Calculated properties

r²SCAN+rVV10 with independent particles and HSE06's gap, at 589 nm gives TlBaF$_{5}$ (P2$_{1}$2$_{1}$2$_{1}$, #19) (gap: HSE06, wavelength: 589, thickness: 500) a refractive index at 589 nm, if that lies below the direct gap of 1.69 and a birefringence at 589 nm, if that lies below the direct gap of 0.056. DFT (r2SCAN) gives ZnIrTaO$_{6}$ (P4$_{2}$nm, #102) a field gradient Vzz (Zn) of -3.65 ×10²¹ V/m², a field gradient's asymmetry (Zn) of 0.72, a quadrupole coupling size (Zn) of 10.8 MHz, a highest NQR line (Zn) of 2.98 MHz and a field gradient Vzz (Ta) of 14.7 ×10²¹ V/m². r²SCAN+rVV10 gives tetragonal Ta$_{4}$N$_{5}$(100) grown on monoclinic As$_{2}$Te$_{3}$(001) (remark: this method failed a lab check: work of separation) a work of separation of 1.84 J/m². r²SCAN+rVV10 predicts that C15 YNi$_{2}$(110) grown on cubic GaAs(110) has a shortest distance across of 2.26 Å and an interface dipole of -0.60 eV. DFT (r2SCAN) predicts that PbBAsO$_{5}$ (P3$_{1}$, #144) (remark: signs depend on the cell's orientation) has an electrons' part of the Pockels coefficient (r33) of -0.35 pm/V, an electrons' part of the Pockels coefficient (r22) of 0.30 pm/V, an electrons' part of the Pockels coefficient (r11) of -0.02 pm/V, an electrons' part of the Pockels coefficient (r41) of 0.00 pm/V, an electrons' part of the Pockels coefficient (r51) of 0.25 pm/V and an electrons' part of the Pockels coefficient (r13) of 0.26 pm/V. r²SCAN+rVV10 gives amorphous Sb33Ge32S35 (remark: a learned potential made the glass) a density of 4.58 g/cm³. DFT (PBEsol) gives SrPt4Sn (F-43m) (on the lattice of SrAu4Sn) a calculated band gap of 0.00 eV. DFT (PBEsol) predicts that Pd$_{2}$P$_{4}$S$_{5}$O$_{7}$ (P1, #1) (remark: doubtful) has an electron effective mass of 2.66 m_e. r²SCAN+rVV10 with HSE06 band edges predicts that a fluorine-on-oxygen substitution in C$_{16}$H$_{15}$NO$_{3}$S$_{2}$ (P$\bar{1}$, #2) (chemical potentials from equilibrium with the compound's decomposition products, position 2i, (x, y, z) = (0.31, 0.59, 0.28)) has a formation energy with Fermi level at valence band top (charge +1) of 2.02 eV, a formation energy with Fermi level at valence band top (charge 0) of 2.48 eV and a formation energy with Fermi level at valence band top (charge -1) of 3.35 eV. DFT (r2SCAN) predicts that Co$_{3}$Ni$_{4}$Pt$_{2}$ (C2/m, #12) has a mean Bader basin volume (Co) of 10.3 Å³, a mean Bader basin volume (Ni) of 10.5 Å³ and a mean Bader basin volume (Pt) of 16.9 Å³. DFT (r2SCAN) gives TlPd$_{2}$S$_{3}$ (R$\bar{3}$m, #166) a formation energy of -0.45 eV/atom. DFT (r2SCAN) gives VIr on c-BN(110) an interface energy of 4.07 J/m². DFT (r2SCAN) predicts that Fe$_{3}$Mo$_{5}$N$_{8}$ (C2/m, #12) has a volume of 9.8 Å³/atom. HSE06 with spin-orbit coupling gives LiBaAs (P$\bar{6}$m2, #187) a calculated band gap of 1.20 eV. HSE06 + spin-orbit coupling gives Rb$_{2}$Te$_{5}$ (C2/m, #12) a undoped Seebeck coefficient (600 K) of -261 μV/K and a undoped Seebeck coefficient (900 K) of -232 μV/K. DFT (r2SCAN) gives Au$_{3}$ZnGa (P2$_{1}$/m, #11) a states at the Fermi level per eV per atom of its element (Au 5d) of 0.069, a states at the Fermi level per eV per atom of its element (Zn 3d) of 0.005, a states at the Fermi level per eV per atom of its element (Ga 4s) of 0.11 and a states at the Fermi level per eV per atom of its element (Ga 4p) of 0.36.